Simulation summary

compound	symmetry	case	method	result
tetragonal Co2HfSi2	I4/mmm	-0.75% biaxial strain in the (100) plane	HSE	cell volume per atom 13 A^3/atom
monoclinic Bi2Cu(SeO3)4	P21/c	-	r²SCAN	total magnetic moment per atom 0.1 Bohr magnetons per atom